Computed values

r2SCAN + spin-orbit coupling predicts that electron carriers in BaSiO3 in #15 has a Seebeck coefficient at 900 K (doping 1e+18 per cm³) of -541 μV/K, a Seebeck coefficient at 900 K (doping 1e+19 per cm³) of -345 μV/K and a Seebeck coefficient at 900 K (doping 1e+20 per cm³) of -161 μV/K.

r2SCAN + spin-orbit coupling gives electron carriers in SbAsSe3 in #11 (remark: The undoped crystal's own electrons and holes change the coefficient by 10 μV/K or more up to 10¹⁹ per cm³ at 600 K and up to 10²⁰ at 900 K, and the second set's often at heavier doping and lower temperature too. Those values hang on the gap, and on giving electrons and holes the same relaxation time. r2SCAN usually makes a gap too narrow. HSE06 gives these bands a gap of 0.54 eV) a Seebeck coefficient at 900 K (doping 1e+18 per cm³) of -52 μV/K, a Seebeck coefficient at 900 K (doping 1e+19 per cm³) of -101 μV/K, a Seebeck coefficient at 900 K (doping 1e+20 per cm³) of -246 μV/K and a Seebeck coefficient at 900 K (doping 1e+21 per cm³) of -132 μV/K.

HSE06 + spin-orbit coupling predicts that electron carriers in TlNaCs2F6 in #225 has a Seebeck coefficient at 900 K (doping 1e+18 per cm³) of -600 μV/K, a Seebeck coefficient at 900 K (doping 1e+19 per cm³) of -403 μV/K, a Seebeck coefficient at 900 K (doping 1e+20 per cm³) of -212 μV/K and a Seebeck coefficient at 900 K (doping 1e+21 per cm³) of -65 μV/K.

HSE06 + spin-orbit coupling gives electrons in NaAl(CO3)(OH)2 in Imma a Seebeck coefficient at 900 K (doping 1e+18 per cm³) of -577 μV/K, a Seebeck coefficient at 900 K (doping 1e+19 per cm³) of -381 μV/K, a Seebeck coefficient at 900 K (doping 1e+20 per cm³) of -198 μV/K and a Seebeck coefficient at 900 K (doping 1e+21 per cm³) of -77 μV/K.

r2SCAN + spin-orbit coupling predicts that hole carriers in Sr2GeO4 in #70 has a Seebeck coefficient at 900 K (doping 1e+18 per cm³) of 825 μV/K, a Seebeck coefficient at 900 K (doping 1e+19 per cm³) of 626 μV/K, a Seebeck coefficient at 900 K (doping 1e+20 per cm³) of 428 μV/K and a Seebeck coefficient at 900 K (doping 1e+21 per cm³) of 231 μV/K.

HSE06 + spin-orbit coupling gives electron carriers in Sr2SiS4 in #11 a Seebeck coefficient at 900 K (doping 1e+18 per cm³) of -634 μV/K, a Seebeck coefficient at 900 K (doping 1e+19 per cm³) of -437 μV/K, a Seebeck coefficient at 900 K (doping 1e+20 per cm³) of -246 μV/K and a Seebeck coefficient at 900 K (doping 1e+21 per cm³) of -98 μV/K.

r2SCAN + spin-orbit coupling gives hole carriers in Sb3AsTe6 in #11 (remark: The undoped crystal's own electrons and holes change the coefficient by 10 μV/K or more up to 10¹⁹ per cm³ at 300 K, up to 10²⁰ at 600 K and up to 10²⁰ at 900 K, and the second set's often at heavier doping and lower temperature too. Those values, of which some even have their sign reversed, hang on the gap, and on giving electrons and holes the same relaxation time. r2SCAN usually makes a gap too narrow. HSE06 gives these bands a gap of 0.28 eV) a Seebeck coefficient at 900 K (doping 1e+18 per cm³) of -89 μV/K, a Seebeck coefficient at 900 K (doping 1e+19 per cm³) of -79 μV/K, a Seebeck coefficient at 900 K (doping 1e+20 per cm³) of 38 μV/K and a Seebeck coefficient at 900 K (doping 1e+21 per cm³) of 96 μV/K.

HSE06 + spin-orbit coupling gives holes in Ca2Ta2O7 in Cmc21 a Seebeck coefficient at 900 K (doping 1e+18 per cm³) of 808 μV/K, a Seebeck coefficient at 900 K (doping 1e+19 per cm³) of 610 μV/K, a Seebeck coefficient at 900 K (doping 1e+20 per cm³) of 412 μV/K and a Seebeck coefficient at 900 K (doping 1e+21 per cm³) of 218 μV/K.

r2SCAN + spin-orbit coupling predicts that holes in CaSnF6 in Fm-3m (remark: The holes are so heavy that they may hop rather than move in bands, which the calculation assumes) has a Seebeck coefficient at 900 K (doping 1e+18 per cm³) of 904 μV/K, a Seebeck coefficient at 900 K (doping 1e+19 per cm³) of 706 μV/K, a Seebeck coefficient at 900 K (doping 1e+20 per cm³) of 508 μV/K and a Seebeck coefficient at 900 K (doping 1e+21 per cm³) of 309 μV/K.

r2SCAN + spin-orbit coupling gives electron carriers in SmRbS2 in #166 a Seebeck coefficient at 900 K (doping 1e+18 per cm³) of -679 μV/K, a Seebeck coefficient at 900 K (doping 1e+19 per cm³) of -481 μV/K, a Seebeck coefficient at 900 K (doping 1e+20 per cm³) of -286 μV/K and a Seebeck coefficient at 900 K (doping 1e+21 per cm³) of -117 μV/K.

r2SCAN + spin-orbit coupling predicts that holes in Lu2Zr2O7 in C2/m has a Seebeck coefficient at 900 K (doping 1e+18 per cm³) of 846 μV/K, a Seebeck coefficient at 900 K (doping 1e+19 per cm³) of 647 μV/K, a Seebeck coefficient at 900 K (doping 1e+20 per cm³) of 449 μV/K and a Seebeck coefficient at 900 K (doping 1e+21 per cm³) of 254 μV/K.

HSE06 + spin-orbit coupling predicts that electron carriers in Ga4As3N in #215 has a Seebeck coefficient at 900 K (doping 1e+18 per cm³) of -9 μV/K, a Seebeck coefficient at 900 K (doping 1e+19 per cm³) of -25 μV/K and a Seebeck coefficient at 900 K (doping 1e+20 per cm³) of -87 μV/K.

r2SCAN + spin-orbit coupling gives electron carriers in Sn3SeS2 in #164 (remark: The undoped crystal's own electrons and holes change the coefficient by 10 μV/K or more up to 10¹⁸ per cm³ at 300 K, up to 10¹⁹ at 600 K and up to 10²⁰ at 900 K, and the second set's often at heavier doping and lower temperature too. Those values hang on the gap, and on giving electrons and holes the same relaxation time. r2SCAN usually makes a gap too narrow. HSE06 gives these bands a gap of 0.16 eV) a Seebeck coefficient at 900 K (doping 1e+18 per cm³) of -20 μV/K, a Seebeck coefficient at 900 K (doping 1e+19 per cm³) of -40 μV/K, a Seebeck coefficient at 900 K (doping 1e+20 per cm³) of -145 μV/K and a Seebeck coefficient at 900 K (doping 1e+21 per cm³) of -82 μV/K.

r2SCAN + spin-orbit coupling predicts that electron carriers in BeZnO2 in #122 has a Seebeck coefficient at 900 K (doping 1e+18 per cm³) of -515 μV/K, a Seebeck coefficient at 900 K (doping 1e+19 per cm³) of -319 μV/K and a Seebeck coefficient at 900 K (doping 1e+20 per cm³) of -141 μV/K.

r2SCAN + spin-orbit coupling gives electron carriers in ordered W0.75Mo0.25Te0.5Se1.5 in #187 (remark: The undoped crystal's own electrons and holes change the coefficient by 10 μV/K or more up to 10¹⁹ per cm³ at 900 K, and the second set's often at heavier doping and lower temperature too. Those values hang on the gap, and on giving electrons and holes the same relaxation time. r2SCAN usually makes a gap too narrow. HSE06 gives these bands a gap of 1.08 eV) a Seebeck coefficient at 900 K (doping 1e+18 per cm³) of -348 μV/K, a Seebeck coefficient at 900 K (doping 1e+19 per cm³) of -494 μV/K, a Seebeck coefficient at 900 K (doping 1e+20 per cm³) of -331 μV/K and a Seebeck coefficient at 900 K (doping 1e+21 per cm³) of -144 μV/K.

HSE06 + spin-orbit coupling predicts that holes in CdSe in R3m has a Seebeck coefficient at 900 K (doping 1e+18 per cm³) of 658 μV/K, a Seebeck coefficient at 900 K (doping 1e+19 per cm³) of 461 μV/K, a Seebeck coefficient at 900 K (doping 1e+20 per cm³) of 268 μV/K and a Seebeck coefficient at 900 K (doping 1e+21 per cm³) of 111 μV/K.

r2SCAN + spin-orbit coupling predicts that electrons in LaBiO2Te in I4mm (remark: The undoped crystal's own electrons and holes change the coefficient by 10 μV/K or more up to 10¹⁹ per cm³ at 900 K, and the second set's often at heavier doping and lower temperature too. Those values hang on the gap, and on giving electrons and holes the same relaxation time. r2SCAN usually makes a gap too narrow. HSE06 gives these bands a gap of 1.01 eV) has a Seebeck coefficient at 900 K (doping 1e+18 per cm³) of -212 μV/K, a Seebeck coefficient at 900 K (doping 1e+19 per cm³) of -388 μV/K, a Seebeck coefficient at 900 K (doping 1e+20 per cm³) of -237 μV/K and a Seebeck coefficient at 900 K (doping 1e+21 per cm³) of -98 μV/K.

r2SCAN + spin-orbit coupling predicts that hole carriers in Ca4YO10B3 in #8 has a Seebeck coefficient at 900 K (doping 1e+18 per cm³) of 794 μV/K, a Seebeck coefficient at 900 K (doping 1e+19 per cm³) of 595 μV/K, a Seebeck coefficient at 900 K (doping 1e+20 per cm³) of 397 μV/K and a Seebeck coefficient at 900 K (doping 1e+21 per cm³) of 199 μV/K.

r2SCAN + spin-orbit coupling gives holes in KAuCl4 in P21/c (remark: The undoped crystal's own electrons and holes change the coefficient by 10 μV/K or more up to 10¹⁸ per cm³ at 900 K, and the second set's often at heavier doping and lower temperature too. Those values hang on the gap, and on giving electrons and holes the same relaxation time. r2SCAN usually makes a gap too narrow. HSE06 gives these bands a gap of 2.59 eV; The holes are so heavy that they may hop rather than move in bands, which the calculation assumes) a Seebeck coefficient at 900 K (doping 1e+18 per cm³) of 763 μV/K, a Seebeck coefficient at 900 K (doping 1e+19 per cm³) of 575 μV/K, a Seebeck coefficient at 900 K (doping 1e+20 per cm³) of 377 μV/K and a Seebeck coefficient at 900 K (doping 1e+21 per cm³) of 181 μV/K.

HSE06 + spin-orbit coupling predicts that electron carriers in ordered Mg0.25Zn0.75Se in #121 has a Seebeck coefficient at 900 K (doping 1e+18 per cm³) of -401 μV/K, a Seebeck coefficient at 900 K (doping 1e+19 per cm³) of -212 μV/K and a Seebeck coefficient at 900 K (doping 1e+20 per cm³) of -73 μV/K.

HSE06 + spin-orbit coupling gives electron carriers in Cu3K3As2 in #166 a Seebeck coefficient at 900 K (doping 1e+18 per cm³) of -672 μV/K, a Seebeck coefficient at 900 K (doping 1e+19 per cm³) of -474 μV/K, a Seebeck coefficient at 900 K (doping 1e+20 per cm³) of -280 μV/K and a Seebeck coefficient at 900 K (doping 1e+21 per cm³) of -115 μV/K.

r2SCAN + spin-orbit coupling predicts that electrons in C5H4Cl2Cu3N3 in P21/m (remark: The undoped crystal's own electrons and holes change the coefficient by 10 μV/K or more up to 10¹⁸ per cm³ at 600 K and up to 10¹⁹ at 900 K, and the second set's often at heavier doping and lower temperature too. Those values hang on the gap, and on giving electrons and holes the same relaxation time. r2SCAN usually makes a gap too narrow. HSE06 gives these bands a gap of 2.11 eV) has a Seebeck coefficient at 900 K (doping 1e+18 per cm³) of -457 μV/K, a Seebeck coefficient at 900 K (doping 1e+19 per cm³) of -486 μV/K, a Seebeck coefficient at 900 K (doping 1e+20 per cm³) of -342 μV/K and a Seebeck coefficient at 900 K (doping 1e+21 per cm³) of -145 μV/K.

HSE06 + spin-orbit coupling gives hole carriers in AgLaBaS3 in #63 a Seebeck coefficient at 900 K (doping 1e+18 per cm³) of 744 μV/K, a Seebeck coefficient at 900 K (doping 1e+19 per cm³) of 545 μV/K, a Seebeck coefficient at 900 K (doping 1e+20 per cm³) of 349 μV/K and a Seebeck coefficient at 900 K (doping 1e+21 per cm³) of 167 μV/K.

r2SCAN + spin-orbit coupling gives hole carriers in h-MgO in #194 a Seebeck coefficient at 900 K (doping 1e+18 per cm³) of 722 μV/K, a Seebeck coefficient at 900 K (doping 1e+19 per cm³) of 524 μV/K, a Seebeck coefficient at 900 K (doping 1e+20 per cm³) of 333 μV/K and a Seebeck coefficient at 900 K (doping 1e+21 per cm³) of 191 μV/K.

r2SCAN + spin-orbit coupling gives electron carriers in δ1-ZnLiPO4 a Seebeck coefficient at 900 K (doping 1e+18 per cm³) of -557 μV/K, a Seebeck coefficient at 900 K (doping 1e+19 per cm³) of -360 μV/K and a Seebeck coefficient at 900 K (doping 1e+20 per cm³) of -175 μV/K.

r2SCAN + spin-orbit coupling predicts that electron carriers in CdP2 in #33 has a Seebeck coefficient at 900 K (doping 1e+18 per cm³) of -689 μV/K, a Seebeck coefficient at 900 K (doping 1e+19 per cm³) of -491 μV/K, a Seebeck coefficient at 900 K (doping 1e+20 per cm³) of -295 μV/K and a Seebeck coefficient at 900 K (doping 1e+21 per cm³) of -117 μV/K.

r2SCAN + spin-orbit coupling gives hole carriers in TiSc2O5 in #63 a Seebeck coefficient at 900 K (doping 1e+18 per cm³) of 770 μV/K, a Seebeck coefficient at 900 K (doping 1e+19 per cm³) of 572 μV/K, a Seebeck coefficient at 900 K (doping 1e+20 per cm³) of 374 μV/K and a Seebeck coefficient at 900 K (doping 1e+21 per cm³) of 185 μV/K.

r2SCAN + spin-orbit coupling predicts that hole carriers in SnPF7 in #1 (remark: The holes are so heavy that they may hop rather than move in bands, which the calculation assumes) has a Seebeck coefficient at 900 K (doping 1e+18 per cm³) of 804 μV/K, a Seebeck coefficient at 900 K (doping 1e+19 per cm³) of 605 μV/K, a Seebeck coefficient at 900 K (doping 1e+20 per cm³) of 407 μV/K and a Seebeck coefficient at 900 K (doping 1e+21 per cm³) of 210 μV/K.

HSE06 + spin-orbit coupling predicts that electrons in Mo3Te2Se2S2 in P3m1 has a Seebeck coefficient at 900 K (doping 1e+18 per cm³) of 5 μV/K, a Seebeck coefficient at 900 K (doping 1e+19 per cm³) of 4 μV/K, a Seebeck coefficient at 900 K (doping 1e+20 per cm³) of -2 μV/K and a Seebeck coefficient at 900 K (doping 1e+21 per cm³) of -25 μV/K.

HSE06 + spin-orbit coupling gives electron carriers in tetragonal BiOI in #129 a Seebeck coefficient at 900 K (doping 1e+18 per cm³) of -554 μV/K, a Seebeck coefficient at 900 K (doping 1e+19 per cm³) of -356 μV/K, a Seebeck coefficient at 900 K (doping 1e+20 per cm³) of -165 μV/K and a Seebeck coefficient at 900 K (doping 1e+21 per cm³) of -74 μV/K.

HSE06 + spin-orbit coupling gives hole carriers in CsHS2O6F2 in #15 (remark: The holes are so heavy that they may hop rather than move in bands, which the calculation assumes) a Seebeck coefficient at 900 K (doping 1e+18 per cm³) of 789 μV/K, a Seebeck coefficient at 900 K (doping 1e+19 per cm³) of 591 μV/K, a Seebeck coefficient at 900 K (doping 1e+20 per cm³) of 392 μV/K and a Seebeck coefficient at 900 K (doping 1e+21 per cm³) of 187 μV/K.

r2SCAN + spin-orbit coupling predicts that electron carriers in ordered Mg0.5Zn0.5Te in #115 has a Seebeck coefficient at 900 K (doping 1e+18 per cm³) of -479 μV/K, a Seebeck coefficient at 900 K (doping 1e+19 per cm³) of -294 μV/K and a Seebeck coefficient at 900 K (doping 1e+20 per cm³) of -159 μV/K.